First-principles data

formula & symmetry & functional & result \\
\hline
caesium tetraiodoferrate(III) (CsFeI4) & Ccce & r2SCAN+U+rVV10 & main component Vzz of the EFG tensor at Cs 4.07 ×10²¹ V/m²; electric field gradient asymmetry η at the cesium nucleus 0.47; Cs quadrupolar coupling magnitude 0.338 MHz; Cs NQR frequency ν_NQR (highest line) 0.071 MHz; main component Vzz of the EFG tensor at Fe -1.28 ×10²¹ V/m²; electric field gradient asymmetry η at the iron nucleus 0.99 \\
YAgO2 & R-3m & GW (G0W0@r2SCAN) & computed electronic band gap 4.3 eV \\